compound  space group  case  theory  third-order anharmonic force in classically sampled thermal configurations as a percent of the harmonic force  percent 4-phonon contribution to τ⁻¹ of heat-carrying phonons  percentage contribution of tunneling to thermal conductivity
Ca3(BO3)As  No. 194  300 K  DFT (r2SCAN)  14  11  9
Ba3LaInO6  No. 167  600 K  DFT (r2SCAN)  23  13  28
manganese phosphorus trisulfide  No. 162  300 K  r2SCAN+rVV10  16  8  3
MnHfSnO6  No. 102  600 K  r2SCAN+U  19  7  9
AsP5  No. 8  600 K  r2SCAN+rVV10  20  15  1
BaVTeO6  P-31c  at 300 K  DFT (r2SCAN)  14  5  9
YScCF2  No. 156  300 K  DFT (r2SCAN)  14  9  7
dysprosium(III) sulfide  No. 62  300 K  DFT (r2SCAN)  15  7  9